Simulation summary

Calculations on P2RbS6Sb (P21) with r2SCAN+rVV10 shifted to the HSE06 gap yield a b-axis refractive index at 589 nm of 2.48, a n (λ = 589 nm, E at 29° to a) of 2.55 and a refractive index (589 nm, 31° from c) of 2.68.
With r2SCAN shifted to the HSE06 gap, we obtain for the lithium mercury cadmium fluoride Li2HgCdF6 (Cm) a b-axis refractive index at 589 nm of 1.63, a 589 nm index of refraction with vibration direction approximately normal to (100) of 1.65 and a refractive index (589 nm, 9° from c) of 1.68.
Calculations on α-quartz GeO2 (P3121) with r2SCAN shifted to the HSE06 gap yield a n⊥c (λ = 589 nm) of 1.69 and a refractive index at 589 nm for light polarized along c of 1.71. Measurements on it find a refractive index of 1.695 (α-quartz type, in the basal plane) and a refractive index of 1.735 (α-quartz type, along c).
Calculations on Tl2PbPaCl8 (Pmmm) with r2SCAN+rVV10 shifted to the HSE06 gap yield a refractive index na at 589 nm of 1.93, a b-axis refractive index at 589 nm of 1.95 and a refractive index at 589 nm for light polarized along c of 1.94.
Calculations on the copper platinum chloride Cu2PtCl6 (R-3) with r2SCAN+rVV10 shifted to the HSE06 gap yield a n⊥c (λ = 589 nm) of 5.21 and a refractive index at 589 nm for light polarized along c of 3.32.
Calculations on the barium indium telluride Ba3In2Te6 (C2/c) with r2SCAN+rVV10 shifted to the HSE06 gap yield a refractive index (589 nm, 27° from c) of 2.92, a n (λ = 589 nm, E at 27° to a) of 3.07 and a b-axis refractive index at 589 nm of 3.15.
Calculations on C12H32Er2O22 (P-1) with r2SCAN+rVV10 shifted to the HSE06 gap yield a n (λ = 589 nm, E at 30° to a) of 1.57, a refractive index (589 nm, 47° from c) of 1.58 and a principal refractive index at 589 nm (43° from b) of 1.61.
With r2SCAN shifted to the HSE06 gap, we obtain for YInTeO6 (P312) a n⊥c (λ = 589 nm) of 1.92 and a refractive index at 589 nm for light polarized along c of 1.87.